Simulation summary

| compound | space group | functional | unit cell volume [Å³] | number of atoms in the cell | volume per atom [Å³] |
|---|---|---|---|---|---|
| monoclinic Sn₃TiTe₄S₄ | P2/m | r²SCAN+rVV10 | 327.1 | 12 | 27.26 |